With SevenNet-0 (machine-learned potential), we obtain for Fe₂GaC in P6₃/mmc (remark: not the ground state) a shear modulus (Hill average) of 40.16 GPa, a Young's modulus (Hill average) of 109.8 GPa, an elastic constant C11 of 210.7 GPa, an elastic constant C12 of 126.4 GPa, an elastic constant C13 of 98.42 GPa and an elastic constant C33 of 179.7 GPa.
With PET-OMAD-S (machine-learned potential), we obtain for D022 NbAl₃ a shear modulus (Hill average) of 85.34 GPa, a Young's modulus (Hill average) of 205.1 GPa, an elastic constant C11 of 211.2 GPa, an elastic constant C12 of 104.9 GPa, an elastic constant C13 of 35.81 GPa and an elastic constant C33 of 256.2 GPa.
Calculations on Cs3RbF8 in Immm with PET-MAD-S 1.6 (machine-learned potential) yield a shear modulus (Hill average) of 10.25 GPa, a Young's modulus (Hill average) of 25.79 GPa, an energy of mixing from CsF2 and RbF2 in the I4/mmm structure of 3.626 meV/atom, a Poisson's ratio (Hill average) of 0.258, a longitudinal speed of sound in a polycrystal of 2.764 km/s and a transverse speed of sound in a polycrystal of 1.578 km/s.
Calculations on AuCoSe2 in P63/mmc with PET-MAD-S 1.6 (machine-learned potential) yield a shear modulus (Hill average) of 32.68 GPa, a Young's modulus (Hill average) of 87.56 GPa, an elastic constant C11 of 118.9 GPa, an elastic constant C12 of 47.83 GPa, an elastic constant C13 of 61.66 GPa and an elastic constant C33 of 322.0 GPa.
Calculations on AuAlS₂ in R-3m with PET-OMAD-S (machine-learned potential) yield a shear modulus (Hill average) of 25.98 GPa, a Young's modulus (Hill average) of 70.70 GPa, an elastic constant C11 of 107.2 GPa, an elastic constant C12 of 40.92 GPa, an elastic constant C13 of 56.62 GPa and an elastic constant C33 of 341.5 GPa.
With SevenNet-l3i5 (machine-learned potential), we obtain for GdBiO₄ in P2₁/c a shear modulus (Hill average) of 45.65 GPa, a Young's modulus (Hill average) of 119.7 GPa, a Poisson's ratio (Hill average) of 0.311, a longitudinal speed of sound in a polycrystal of 4.476 km/s, a transverse speed of sound in a polycrystal of 2.344 km/s and an elastic Debye temperature of 321.4 K.
Calculations on FePdNi in C2/m with MACE-MPA-0 (machine-learned potential) yield a shear modulus (Hill average) of 70.33 GPa, a Young's modulus (Hill average) of 186.4 GPa, a Poisson's ratio (Hill average) of 0.326, a longitudinal speed of sound in a polycrystal of 5.374 km/s, a transverse speed of sound in a polycrystal of 2.733 km/s and an elastic Debye temperature of 387.9 K.
Calculations on ZnMoN₂ in P6₃/mmc with DFT-PBEsol yield a shear modulus (Hill average) of 114.2 GPa, a Young's modulus (Hill average) of 301.1 GPa, an elastic constant C11 of 530.4 GPa, an elastic constant C12 of 201.2 GPa and an elastic constant C13 of 137.4 GPa.
Calculations on In2Al3As5 in R-3m with MACE-MPA-0 (machine-learned potential) yield a shear modulus (Hill average) of 31.17 GPa, a Young's modulus (Hill average) of 81.87 GPa, an elastic constant C11 of 113.8 GPa, an elastic constant C12 of 48.57 GPa, an elastic constant C13 of 56.55 GPa and an elastic constant C33 of 107.4 GPa.
Calculations on TiMo₂Mn in F-43m with MACE-MPA-0 (machine-learned potential) yield a shear modulus (Hill average) of 83.64 GPa, a Young's modulus (Hill average) of 221.7 GPa, an elastic constant C11 of 359.6 GPa, an elastic constant C12 of 137.1 GPa, an elastic constant C44 of 69.02 GPa and a Poisson's ratio (Hill average) of 0.325.
Calculations on Ba2YAsO6 in Fm-3m with SOGGA yield a shear modulus (Hill average) of 90.03 GPa, a Young's modulus (Hill average) of 226.0 GPa, an elastic constant C11 of 290.4 GPa, an elastic constant C12 of 85.66 GPa and an elastic constant C44 of 82.63 GPa.
Calculations on OsHBr₆ in C2/m with rVV10 yield a shear modulus (Hill average) of 6.30 GPa, a Young's modulus (Hill average) of 16.82 GPa, a largest spin moment on one atom of 1.466 μB and a Poisson's ratio (Hill average) of 0.334.
With PET-OMat-S (machine-learned potential), we obtain for ZrHfNiSi3 in Amm2 a shear modulus (Hill average) of 58.20 GPa, a Young's modulus (Hill average) of 150.4 GPa, a Poisson's ratio (Hill average) of 0.292, a longitudinal speed of sound in a polycrystal of 5.302 km/s, a transverse speed of sound in a polycrystal of 2.874 km/s and an elastic Debye temperature of 377.3 K.
Calculations on Mg₃Zn₂Se₂Te₃ in Imm2 with DFT-PBEsol yield a shear modulus (Hill average) of 15.50 GPa, a Young's modulus (Hill average) of 41.74 GPa, a Poisson's ratio (Hill average) of 0.346, a longitudinal speed of sound in a polycrystal of 3.896 km/s and a transverse speed of sound in a polycrystal of 1.888 km/s.
Calculations on Be₂Zn₄S₅Se in P3m1 with MACE-MPA-0 (machine-learned potential) yield a shear modulus (Hill average) of 35.27 GPa, a Young's modulus (Hill average) of 91.19 GPa, an elastic constant C11 of 119.2 GPa, an elastic constant C12 of 52.45 GPa, an elastic constant C13 of 40.21 GPa and an elastic constant C33 of 158.7 GPa.
With PET-OMAD-S+D3(BJ) (machine-learned potential), we obtain for InGeSbS in P3m1 a shear modulus (Hill average) of 21.51 GPa, a Young's modulus (Hill average) of 54.58 GPa, an elastic constant C11 of 84.37 GPa, an elastic constant C12 of 24.08 GPa, an elastic constant C13 of 24.62 GPa and an elastic constant C33 of 49.31 GPa.
With rigid-ion Morse (force field), we obtain for TiSiO₄ in I-4m2 a shear modulus (Hill average) of 89.11 GPa, a Young's modulus (Hill average) of 236.1 GPa, an elastic constant C11 of 341.0 GPa, an elastic constant C12 of 209.0 GPa, an elastic constant C13 of 183.8 GPa and an elastic constant C33 of 239.5 GPa.
With PET-MAD-S 1.6 (machine-learned potential), we obtain for Pt₂CuAl in Pmmm a shear modulus (Hill average) of 78.11 GPa, a Young's modulus (Hill average) of 204.9 GPa, an energy relative to the I4/mmm structure of 26.24 meV/atom, a Poisson's ratio (Hill average) of 0.311, a longitudinal speed of sound in a polycrystal of 4.446 km/s and a transverse speed of sound in a polycrystal of 2.326 km/s.
With EAM (force field), we obtain for Zr₃Ti₅Au₂Ag₂ in Imm2 (remark: doubtful: it relaxed to a cell whose proportions differ from the given one's by over 8%) a shear modulus (Hill average) of 25.34 GPa, a Young's modulus (Hill average) of 70.50 GPa, a highest zone-centre vibration of the computed cell of 241.2 cm⁻¹, an energy of mixing from Zr4AuAg and Ti4AuAg in the P4/mmm structure of -37.75 meV/atom, a Poisson's ratio (Hill average) of 0.391 and a longitudinal speed of sound in a polycrystal of 4.195 km/s.
With MACE-MPA-0 (machine-learned potential), we obtain for Ba₂SnOS₃ in Immm a shear modulus (Hill average) of 22.48 GPa, a Young's modulus (Hill average) of 58.44 GPa, a Poisson's ratio (Hill average) of 0.300, a longitudinal speed of sound in a polycrystal of 4.041 km/s, a transverse speed of sound in a polycrystal of 2.160 km/s and an elastic Debye temperature of 246.0 K.
Calculations on HgCdSSe in Cm with Stillinger-Weber (force field) yield a shear modulus (Hill average) of 28.21 GPa, a Young's modulus (Hill average) of 72.79 GPa, a Poisson's ratio (Hill average) of 0.290, a longitudinal speed of sound in a polycrystal of 3.784 km/s, a transverse speed of sound in a polycrystal of 2.058 km/s and an elastic Debye temperature of 229.4 K.
Calculations on MgPb₃Sn₂Te₆ in P3m1 with PET-OMAD-S (machine-learned potential) yield a shear modulus (Hill average) of 20.76 GPa, a Young's modulus (Hill average) of 53.50 GPa, an elastic constant C11 of 67.13 GPa, an elastic constant C12 of 23.18 GPa, an elastic constant C13 of 35.08 GPa and an elastic constant C33 of 58.35 GPa.
With PET-MAD-S 1.6 (machine-learned potential), we obtain for LaRu₂GeSi in I4mm a shear modulus (Hill average) of 43.85 GPa, a Young's modulus (Hill average) of 113.6 GPa, an elastic constant C11 of 178.2 GPa, an elastic constant C12 of 92.11 GPa, an elastic constant C13 of 69.77 GPa and an elastic constant C33 of 88.67 GPa.
Calculations on ZrVCo in Imma with PET-OMat-S (machine-learned potential) yield a shear modulus (Hill average) of 49.56 GPa, a Young's modulus (Hill average) of 134.5 GPa, a highest zone-centre vibration of the computed cell of 300.4 cm⁻¹, a Poisson's ratio (Hill average) of 0.357, a longitudinal speed of sound in a polycrystal of 5.499 km/s and a transverse speed of sound in a polycrystal of 2.593 km/s.
Calculations on CuInGa4O8 in F-43m with MACE-MPA-0 (machine-learned potential) yield a shear modulus (Hill average) of 56.89 GPa, a Young's modulus (Hill average) of 151.5 GPa, an elastic constant C11 of 196.5 GPa, an elastic constant C12 of 126.1 GPa, an elastic constant C44 of 78.48 GPa and a highest zone-centre vibration of the computed cell of 648.0 cm⁻¹.
Calculations on Hg₃S₂Se in R3m with PET-OMat-S (machine-learned potential) yield a shear modulus (Hill average) of 15.78 GPa, a Young's modulus (Hill average) of 42.40 GPa, an elastic constant C11 of 66.96 GPa, an elastic constant C12 of 36.37 GPa, an elastic constant C13 of 30.54 GPa and an elastic constant C33 of 77.33 GPa.
With EAM (force field), we obtain for Pt₅Cu₃ in R-3m a shear modulus (Hill average) of 61.63 GPa, a Young's modulus (Hill average) of 169.4 GPa, an elastic constant C11 of 332.1 GPa, an elastic constant C12 of 188.1 GPa, an elastic constant C13 of 161.4 GPa and an elastic constant C33 of 333.2 GPa.
With PET-MAD-S 1.6 (machine-learned potential), we obtain for NbTa₂SiC₄ in P3m1 a shear modulus (Hill average) of 88.01 GPa, a Young's modulus (Hill average) of 231.9 GPa, an elastic constant C11 of 334.0 GPa, an elastic constant C12 of 129.7 GPa, an elastic constant C13 of 165.3 GPa and an elastic constant C33 of 318.6 GPa.
With EAM (force field), we obtain for AuCu2Ag in I-4m2 a shear modulus (Hill average) of 29.77 GPa, a Young's modulus (Hill average) of 83.11 GPa, an elastic constant C11 of 146.2 GPa, an elastic constant C12 of 130.7 GPa, an elastic constant C13 of 119.8 GPa and an elastic constant C33 of 164.3 GPa.
Calculations on BaPtZn₂Ge in I4mm with PET-OMat-S (machine-learned potential) yield a shear modulus (Hill average) of 22.74 GPa, a Young's modulus (Hill average) of 60.67 GPa, an elastic constant C11 of 92.42 GPa, an elastic constant C12 of 29.65 GPa, an elastic constant C13 of 52.65 GPa and an elastic constant C33 of 101.7 GPa.
With DFT-PBEsol, we obtain for LuTlS₂ in R-3m a shear modulus (Hill average) of 31.38 GPa, a Young's modulus (Hill average) of 78.76 GPa, an elastic constant C11 of 96.46 GPa, an elastic constant C12 of 25.97 GPa and an elastic constant C13 of 34.51 GPa.
Calculations on LaYCd₆ in P4/mmm (1/1 SL) with PET-OMAD-S (machine-learned potential) yield a shear modulus (Hill average) of 15.31 GPa, a Young's modulus (Hill average) of 42.07 GPa, a Poisson's ratio (Hill average) of 0.374, a longitudinal speed of sound in a polycrystal of 3.076 km/s, a transverse speed of sound in a polycrystal of 1.380 km/s and an elastic Debye temperature of 162.2 K.